{"formula": "BaPb2F6", "sg": "P321", "xc": "PBE0", "formation energy [eV/atom]": -2.9}
{"formula": "MnP-type nickel monosilicide(100) surface", "case": "7.8 Å thick film", "xc": "LDA", "density of states within about 0.2 eV of the Fermi level [states/eV per atom]": 0.555}
{"formula": "Al3Cl13Cs2Li2", "sg": "P1", "xc": "HSE06", "theoretical band gap [eV]": 6.7}
{"formula": "Cs2HgO2", "sg": "I4/mmm", "xc": "PET-OMAD-S (machine-learned potential)", "elastic constant C44 [GPa]": 8.48, "Poisson's ratio (Hill average)": 0.319, "longitudinal speed of sound in a polycrystal [km/s]": 2.477, "transverse speed of sound in a polycrystal [km/s]": 1.277, "elastic Debye temperature [K]": 141.2}
{"formula": "Cl5FeTl3", "sg": "I4/mcm", "xc": "PBE", "theoretical least direct gap [eV]": 0.11}
{"formula": "CePtN", "sg": "P4/nmm", "xc": "PBEsol, harmonic", "lowest optical phonon at Γ (negative if imaginary) by PBEsol [cm⁻¹]": 44, "highest phonon at Γ without the LO shift by PBEsol [cm⁻¹]": 517, "lowest phonon among the waves that double the cell (negative if imaginary) by PBEsol [cm⁻¹]": -18, "most imaginary phonon (negative, or 0 if there is none) by PBEsol [cm⁻¹]": -18, "top of the phonon spectrum by PBEsol [cm⁻¹]": 637}
{"formula": "Cl4FGa2Sc", "sg": "P4/mmm", "xc": "HSE06", "theoretical least direct gap [eV]": 3.38}
{"formula": "defect chalcopyrite cadmium indium telluride", "xc": "rev-vdW-DF2", "formation energy [eV/atom]": -0.3}
{"formula": "BrI4Ta", "sg": "C2/m", "xc": "optB86b-vdW", "formation energy [eV/atom]": -0.5}
{"formula": "Cs6OSe2", "sg": "P-3m1", "xc": "HSE06+D3", "theoretical band gap [eV]": 3.1}
{"formula": "I2Li4PbSe2", "sg": "P4/mmm", "case": "substitutional S impurity at the I site (8-fold site), sublattice concentration 1/8", "xc": "PBE", "lattice constant a [Å]": 4.687, "lattice constant c [Å]": 11.11, "mean distance from the doped site to its 8 nearest neighbours [Å]": 2.591, "change in volume per atom [%]": -4.132}
{"formula": "C4TaTi2V", "sg": "I4/mmm", "xc": "r²SCAN", "shear modulus [GPa]": 218, "Young's modulus [GPa]": 524}